r2SCAN+rVV10 with HSE06 band edges run on SbSe₂ (C2/m, monoclinic), point defect As_Se, site 4i at 0.39 0 0.93, in the growth that favours it most finished: formation energy with Fermi level in mid gap = 0.84 eV
r²SCAN run on KBaPO4 (Pnma) finished: electron effective mass = 0.50 m_e